tetragonal Cs4Hg3Cl10 in I4/mmm, No. 139 was studied in r²SCAN+rVV10, where its electron density-of-states effective mass equals 0.44 mₑ, its conduction-band effective DOS at room temperature equals 7.2e+18 cm^-3, its E_CB2 − E_CB1 equals 1.01 eV, its m_h equals 0.73 mₑ, its m_h* (DOS) equals 1.1 mₑ and its effective density of states in the valence band at room temperature equals 3e+19 cm^-3.
Within r²SCAN+rVV10, orthorhombic Rb2PtBrCl3 in Amm2, No. 38 is found to have an electron density-of-states effective mass of 1.3 mₑ, a conduction-band effective DOS at room temperature of 3.9e+19 cm^-3, an E_CB2 − E_CB1 of 3.27 eV, a m_h of 8.0 mₑ, a m_h* (DOS) of 9.0 mₑ and an effective density of states in the valence band at room temperature of 6.8e+20 cm^-3.
Within r²SCAN+rVV10, triclinic C8H8N2S in P-1, No. 2 is found to have an electron density-of-states effective mass of 3.0 mₑ, a conduction-band effective DOS at room temperature of 1.3e+20 cm^-3, an E_CB2 − E_CB1 of 0.32 eV, a m_h of 4.4 mₑ, a m_h* (DOS) of 5.8 mₑ and an effective density of states in the valence band at room temperature of 3.5e+20 cm^-3.
LiNbO3-type FeScO3 was studied in r²SCAN+U, where its electron density-of-states effective mass equals 19 mₑ, its conduction-band effective DOS at room temperature equals 2e+21 cm^-3, its separation between the lowest conduction band and the next one of the same spin equals 0.02 eV, its m_h equals 5.3 mₑ, its m_h* (DOS) equals 18 mₑ and its effective density of states in the valence band at room temperature equals 2e+21 cm^-3.
Within DFT-r2SCAN, monoclinic PbOs(PO4)2 in C2/m, No. 12 is found to have an electron density-of-states effective mass of 6.4 mₑ, a conduction-band effective DOS at room temperature of 4e+20 cm^-3, a separation between the lowest conduction band and the next one of the same spin of 0.10 eV, a m_h of 2.2 mₑ, a m_h* (DOS) of 4.0 mₑ and an effective density of states in the valence band at room temperature of 2e+20 cm^-3.
triclinic C11H11ClN2O6S in P-1, No. 2 was studied in r²SCAN+rVV10, where its electron density-of-states effective mass equals 7.2 mₑ, its conduction-band effective DOS at room temperature equals 4.9e+20 cm^-3, its E_CB2 − E_CB1 equals 0.04 eV, its m_h equals 3.1 mₑ, its m_h* (DOS) equals 3.5 mₑ and its effective density of states in the valence band at room temperature equals 1.6e+20 cm^-3.
Within DFT-r2SCAN, orthorhombic Sr2ZrGeS5 in Cmc2_1, No. 36 is found to have an electron density-of-states effective mass of 1.6 mₑ, a conduction-band effective DOS at room temperature of 5e+19 cm^-3, an E_CB2 − E_CB1 of 0.03 eV, a m_h of 0.97 mₑ, a m_h* (DOS) of 1.5 mₑ and an effective density of states in the valence band at room temperature of 4.6e+19 cm^-3.
tetragonal BaSrMn2O5 in P4/mmm, No. 123 was studied in r²SCAN+U, where its electron density-of-states effective mass equals 2.5 mₑ, its conduction-band effective DOS at room temperature equals 9.7e+19 cm^-3, its separation between the lowest conduction band and the next one of the same spin equals 0.01 eV, its m_h equals 3.2 mₑ, its m_h* (DOS) equals 5.5 mₑ and its effective density of states in the valence band at room temperature equals 3.3e+20 cm^-3.